W3Se4S2 in P-6m2
functional: r2SCAN+rVV10 and r2SCAN
valence-band Fröhlich constant: 0.014
h⁺ polaron binding energy: 0.45 meV
hole effective mass including the polaron correction: 0.80 m0

YInWO6 in P42nm
functional: r²SCAN
valence-band Fröhlich constant: 3.80
h⁺ polaron binding energy: 300 meV
hole effective mass including the polaron correction: 5.8 m0
mean polar LO phonon energy: 75 meV

Li7TaO6 in R3
functional: r²SCAN
valence-band Fröhlich constant: 4.28
h⁺ polaron binding energy: 374 meV
mean polar LO phonon energy: 83 meV

Ho2SiO4Se in Pbcm
functional: r²SCAN
valence-band Fröhlich constant: 4.30
h⁺ polaron binding energy: 193 meV
mean polar LO phonon energy: 42 meV

Ba4Hf3S10 in I4/mmm
functional: r2SCAN+rVV10 and r2SCAN
valence-band Fröhlich constant: 2.43
h⁺ polaron binding energy: 85 meV
hole effective mass including the polaron correction: 1.6 m0

C5H9ErN2O8 in C2221
functional: r2SCAN+rVV10 and r2SCAN
valence-band Fröhlich constant: 10.0
mean polar LO phonon energy: 45 meV

Hf(AsO4)F in C2/m
functional: r²SCAN
valence-band Fröhlich constant: 8.59
mean polar LO phonon energy: 64 meV

LiUO2(PO4)·4H2O in P4/n
functional: r2SCAN+rVV10 and r2SCAN
valence-band Fröhlich constant: 11.7
mean polar LO phonon energy: 60 meV